Computed values

Y-Zr-Re compound YZrRe4 (P63mc), (10-12)-oriented surface | r2SCAN | surface energy σ 2.69 J m-2
PbSnCa2AsP (P4mm), superlattice with 1/1 periodicity | r2SCAN | crystallographic density D_x 5.189 g/cc | average distance from each atom to its closest neighbor 2.680 Å | cell parameter a 4.254 Å | c 9.051 Å | avg. NN distance (Sn) 2.469 Å | avg. NN distance (Pb) 2.645 Å
ScAlN2(100) [Pmc21] [wurtzite (11-20)] on a HgCdTe2(100) [P-4m2] [zincblende (110)] substrate | r²SCAN+rVV10 | work of separation 0.75 J m-2 | minimum distance across the interface d_min 2.17 Å | interface dipole -1.81 eV
cesium trifluorostannate (CsSnF3) (Pnma), mobile holes (h⁺) | r²SCAN + spin-orbit coupling | Seebeck coefficient (1e+18 cm⁻³ doping, 600 K) 737 uV/K | Seebeck coefficient (1e+19 cm⁻³ doping, 600 K) 538 uV/K | Seebeck coefficient (1e+20 cm⁻³ doping, 600 K) 341 uV/K | Seebeck coefficient (1e+21 cm⁻³ doping, 600 K) 153 uV/K
Sc-Mg-Ru compound Sc3MgRu4 (R-3m) | r2SCAN | bandwidth of hyperbolic dispersion 0.00 eV | average interband contribution to Im(ε) in the 800–2500 nm range 47
Tl3Ce3InS8 (R-3m) | r²SCAN+rVV10 | total DOS at the Fermi energy calculated with SOC 0.99 per eV per atom
zirconium nickel palladium antimonide (Zr3Ni2Pd2Sb4) (Pm) | r²SCAN + spin-orbit coupling (remark: The undoped crystal's own electrons and holes change the coefficient by 10 μV/K or more up to 10²¹ per cm³ at 300 K, up to 10²¹ at 600 K and up to 10²¹ at 900 K, and the second set's often at heavier doping and lower temperature too. Those values, of which some even have their sign reversed, hang on the overlap, and on giving electrons and holes the same relaxation time. HSE06 gives these bands no gap) | undoped Seebeck coefficient at 300 K -23 uV/K | undoped Seebeck coefficient at 600 K -30 uV/K | undoped Seebeck coefficient at 900 K -34 uV/K
CdAg2SiSe2S2 (C2), mobile electrons | HSE06 + spin-orbit coupling | Seebeck coefficient (1e+18 cm⁻³ doping, 900 K) -426 uV/K | Seebeck coefficient (1e+19 cm⁻³ doping, 900 K) -235 uV/K | Seebeck coefficient (1e+20 cm⁻³ doping, 900 K) -86 uV/K
ScBiTeO6 (P-31c), mobile electrons | HSE06 + spin-orbit coupling | Seebeck coefficient (1e+18 cm⁻³ doping, 600 K) -565 uV/K | Seebeck coefficient (1e+19 cm⁻³ doping, 600 K) -371 uV/K | Seebeck coefficient (1e+20 cm⁻³ doping, 600 K) -209 uV/K | Seebeck coefficient (1e+21 cm⁻³ doping, 600 K) -100 uV/K
yttrium indium telluride (Y10In3Te3) (P-62m), neutral In-on-Te antisite (In_Te), 32-site supercell | LDA | mean density of states in a window of roughly ±0.4 eV centred on E_F 0.889 states/eV per atom
strontium tin telluride (Sr5Sn2Te2) (Cmce) | r²SCAN+rVV10 | V_zz(Sn) 22.8 ×10²¹ V/m² | asymmetry parameter of the electric field gradient at Sn 0.13 | V_zz(Te) -2.41 ×10²¹ V/m² | asymmetry parameter of the electric field gradient at Te 0.24
Y2GeO7C (P-1), mobile holes (h⁺) | HSE06 + spin-orbit coupling (remark: The holes are so heavy that they may hop rather than move in bands, which the calculation assumes) | Seebeck coefficient (1e+18 cm⁻³ doping, 600 K) 779 uV/K | Seebeck coefficient (1e+19 cm⁻³ doping, 600 K) 580 uV/K | Seebeck coefficient (1e+20 cm⁻³ doping, 600 K) 381 uV/K | Seebeck coefficient (1e+21 cm⁻³ doping, 600 K) 176 uV/K
La-Fe-Ru-Bi compound La6FeRuBi2 (R3m) | MS-B86bl (remark: doubtful) | mean density of states in a window of roughly ±0.4 eV centred on E_F 0.790 states/eV per atom
cesium rubidium phosphide (CsRb2P) (Fm-3m), fixed CsRb2As cell | HSE12s | calculated minimum direct band gap 1.386 eV
ThB4O8 (C2/c) | r2SCAN | V_zz(Th) -37.6 ×10²¹ V/m² | asymmetry parameter of the electric field gradient at Th 0.66 | magnitude of e²qQ/h at the Th site 2827 MHz | highest Th NQR frequency 792 MHz
silver copper vanadium selenide (AgCu2VSe4) (P-42m), mobile holes (h⁺) | r²SCAN + spin-orbit coupling (remark: The undoped crystal's own electrons and holes change the coefficient by 10 μV/K or more up to 10¹⁹ per cm³ at 900 K, and the second set's often at heavier doping and lower temperature too. Those values hang on the gap, and on giving electrons and holes the same relaxation time. r2SCAN usually makes a gap too narrow. HSE06 gives these bands a gap of 1.59 eV) | max. power factor/τ (T = 300 K) 11 ×10¹⁰ W/(m K² s) | max. power factor/τ (T = 600 K) 32 ×10¹⁰ W/(m K² s) | max. power factor/τ (T = 900 K) 50 ×10¹⁰ W/(m K² s)
cesium trichlorocobaltate(II) (CsCoCl3) (P63/mmc), absolute temperature 300 K | r²SCAN+U+rVV10 | cubic anharmonic force as a percentage of the harmonic force at classical thermal displacements 27 | percent 4-phonon contribution to τ⁻¹ of heat-carrying phonons 15 | percentage of lattice thermal conductivity from wave-like tunnelling 9
iron monoaluminide (FeAl) (Imma), +3% (001) biaxial strain, out-of-plane dimension fixed | PBEsol | lowest ω_opt(Γ) (< 0 if imaginary) 154.3 cm^-1
potassium strontium manganese chloride (K3SrMn2Cl9) (P-3m1) | r²SCAN+U+rVV10 | heat of formation -2.08 eV per atom
MgPt5As (P4/mmm) | r2SCAN | mean coefficient of linear thermal expansion at 1000 K 10.4 10⁻⁶/K | mean coefficient of linear thermal expansion at 1300 K 10.4 10⁻⁶/K
Sr2Ni3GaGe4 (P-4m2) | r2SCAN | Ni–Ge nearest-neighbor distance 2.41 Å | Ga–Ge nearest-neighbor distance 2.55 Å | Sr–Ge nearest-neighbor distance 3.18 Å
calcium selenate (CaSeO4) (Cmce), absolute temperature 600 K | r2SCAN | κ_L along a 2.1 W/mK | lattice thermal conductivity along the b axis 1.6 W/mK | κ_L,c 2.2 W/mK
cesium iridium arsenide (CsIr2As2) (I4/mmm) | r2SCAN | V_zz(Cs) -9.52 ×10²¹ V/m² | asymmetry parameter of the electric field gradient at Cs 0.00 | magnitude of e²qQ/h at the Cs site 0.790 MHz | highest Cs NQR frequency 0.169 MHz | V_zz(As) -7.29 ×10²¹ V/m² | asymmetry parameter of the electric field gradient at As 0.00
TiN(100) [Fm-3m] on a Fe(100) [Im-3m] substrate | r²SCAN+rVV10 | work of separation 3.76 J m-2 | minimum distance across the interface d_min 2.01 Å | contact potential difference Φ(TiN) − Φ(Fe) -0.993 eV
cadmium silicon diphosphide chalcopyrite, absolute temperature 600 K | r2SCAN | phonon frequency at which cumulative κ_lat reaches 50% of the total 37 cm^-1 | phonon frequency at which cumulative κ_lat reaches 90% of the total 87 cm^-1
β-Al0.75In0.5Ga0.75O3/β-Ga2O3 interface, coherently strained to (001)-oriented β-Ga2O3 | a dielectric-dependent hybrid + spin-orbit coupling | barrier height for electrons going from β-Al0.75In0.5Ga0.75O3 to β-Ga2O3 -0.0611 eV | calculated band gap E_g of β-Al0.75In0.5Ga0.75O3 4.99 eV | calculated band gap E_g of β-Ga2O3 5.04 eV
C6H21BN3P (Cc) | r²SCAN+rVV10 | electron DOS effective mass 1.1 m₀ | effective DOS N_c (T = 300 K) 2.7e+19 per cm³ | energy offset of the second conduction band from the first 0.54 eV | m_h* 20 m₀ | DOS effective mass m*_DOS (holes) 16 m₀ | N_v at 300 K 1.6e+21 per cm³
CdLi2SiSe4 (I-4), -0.8% uniaxial strain parallel to [100] | HSE06 | lowest ω_opt(Γ) (< 0 if imaginary) 60.66 cm^-1
ZrTaMnRu (P4mm) | r2SCAN | Ta–Mn nearest-neighbor distance 2.65 Å | Ta–Ru nearest-neighbor distance 2.73 Å | Zr–Mn nearest-neighbor distance 2.76 Å
Y-Ir-Sn compound Y2IrSn2 (C2/m) | r2SCAN | average interband contribution to Im(ε) in the 800–2500 nm range 23
Al4NiPtAgRh (Pmmm) | rMS-RPBEl | mean density of states in a window of roughly ±0.2 eV centred on E_F 0.373 states/eV per atom
Li-Au-Al compound LiAuAl2 (Fm-3m), (100)-oriented surface | r2SCAN | surface energy σ 0.53 J m-2